With HSE06, we obtain for antiperovskite InTi3N a volume of the conventional unit cell (5 atoms) of 72.08 Å³. Calculations on Ba12V4O19 (space group C2/m) with r²SCAN+U yield a volume of the conventional unit cell of 1256 Å³, a number of formula units Z of 2 and a volume per atom of 17.94 Å³. With r2SCAN, we obtain for TaK2Cl6 (space group Fm-3m) a volume of the conventional unit cell (36 atoms) of 961.4 Å³ and a volume per atom of 26.71 Å³. Calculations on cubic SnMg2 with PBEsol yield a volume of the conventional unit cell of 306.4 Å³ and a number of atoms in the cell of 12.